DFT results

formula  symmetry  system  functional  result  experiment
PtCl3I  C2/m  -  HSE06+D3(BJ)  calculated minimum vertical band gap 1.358 eV  -
ordered In0.25Ga0.5Al0.25As  I-42m  -  HSE06  calculated minimum vertical band gap 1.343 eV  -
BaBiAsO6  P312  -  DD-r²SCANH  calculated minimum vertical band gap 4.345 eV  -
BeCdHgTe3 (beryllium cadmium mercury telluride)  Cm  (010) facet, film thickness 8.7 Å  HISS+SOC  calculated minimum vertical band gap 2.325 eV  -
BaAl2ZrO6 (barium aluminum zirconium oxide)  R32  cell parameters taken from BaAl2TiO6  HSE06  calculated minimum vertical band gap 4.541 eV; direction-averaged hole mass m_h (harmonic mean) 0.930 m₀  -
RbBrF2  R-3m  -1.5% isotropic strain within the (0001) plane  HISS  calculated minimum vertical band gap 5.516 eV  -
ordered Mg0.8Zn0.2O  R-3m  -1.6% isotropic strain within the (0001) plane  r²SCANh  calculated minimum vertical band gap 5.291 eV  -
C3H6N10O3  P1  P = 4 GPa  HSE06+D3(BJ)  calculated minimum vertical band gap 2.522 eV; direction-averaged hole mass m_h (harmonic mean) 1.616 m₀  -
MgBi2O6  P42/mnm  -1.5% uniaxial strain along [110]  B3PW91  calculated minimum vertical band gap 1.343 eV  unstrained MgBi2O6 (P42/mnm): optical gap = 1.61 eV (diffuse reflectance)
ordered Sb2S1.5Se0.5Te  R3m  -  HSE06+D3(BJ)  calculated minimum vertical band gap 0.387 eV  -
ordered In0.25Ga0.25Al0.5N  I-42m  -2.4% isotropic strain within the (001) plane  evGW0@r²SCAN  calculated minimum vertical band gap 3.462 eV  -
Ca3Sc2O6 (calcium scandium oxide)  I4/mmm  -  DD-r²SCANH  calculated minimum vertical band gap 5.551 eV  -
krypton (Kr)  Im-3m  -  HSE06+D3  calculated minimum vertical band gap 8.642 eV; ΔE vs. HCP 3.83 meV/atom  Kr (solid, Fm-3m): band gap = 11.61 eV
KSbTe2  R-3m  -  HSE06  calculated minimum vertical band gap 1.654 eV  -
In3AlAs4  Amm2  -  revPBE0  calculated minimum vertical band gap 1.587 eV  -
Rb2SiH5F  I4mm  -  r2SCAN  calculated minimum vertical band gap 3.645 eV  -